1. BiTeBr (P3m1): HSE06+D3 calculated direct gap Eg^dir 1.59 eV, ρ 7.00 g/cm3, decomposition energy (negative if stable) -20 meV per atom [observed: smallest direct gap = 0.59 eV (absorption edge), density = 6.65 g/cm³ (experimental density)]
2. Li4Ir3SnC (P6_3): r2SCAN ρ 9.60 g/cm3, E_coh 4.47 eV per atom, electronic density of states at the Fermi level N(EF) 0.36 per eV per atom
3. ilmenite-type MgSnO3 (R-3): HSEsol calculated smallest direct gap 4.510 eV
4. AgBSe2 (I-42d): HSEsol ΔEf -0.17 eV per atom
5. ordered Hf0.5Zr0.5S2 (P-3m1), P substitutional on S (next to 3 Hf), doped at 1 in 16, biaxially strained by +1.5% in the (0001) plane: LDA (remark: doubtful: it includes the strain energy of another functional's geometry) substitution energy 2.68 eV
6. PbTa2O6 (P-31m): PBEsol directionally averaged hole effective mass (harmonic mean) 0.645 m_0, Voigt–Reuss–Hill shear modulus 45.27 GPa, Young's modulus (Voigt–Reuss–Hill average) 118.6 GPa, second-order elastic constant C11 241.7 GPa, second-order elastic constant C12 126.3 GPa, second-order elastic constant C13 59.43 GPa
7. cubic antiperovskite Li3OCl: r2SCAN calculated direct gap Eg^dir 5.61 eV
8. CsLuS2 (R-3m): PBEsol Debye temperature from elastic constants 251.1 K
9. TaVF7 (R3): r2SCAN+U ρ 5.02 g/cm3, decomposition energy (negative if stable) 30 meV per atom
10. MoSe2: monolayer MoSe2 with 1 F, 1 Mo and 1 O added, and 1 Se removed, structure ce14ea: PBEsol net change in energy since the start -6.50 eV
11. MgIrSn (F-43m): r2SCAN net magnetic moment μ 0.00 μB/atom
12. La2GeP2O2 (P-4m2): PBE ρ 5.24 g/cm3, E_coh 5.54 eV per atom
13. CsFeGeO4 (Cc): r2SCAN+U calculated direct gap Eg^dir 3.54 eV
14. CsCdScTe3 (Cmcm): r2SCAN ρ 5.14 g/cm3, decomposition energy (negative if stable) 9 meV per atom, E_coh 3.27 eV per atom
15. KMgMnSb2 (I-4m2): r2SCAN volume per atom 29.2 Å3/atom
16. Ba3CrN3 (P6_3/m): PBE ρ 5.02 g/cm3, decomposition energy (negative if stable) -28 meV per atom, E_coh 4.44 eV per atom, electronic density of states at the Fermi level N(EF) 0.13 per eV per atom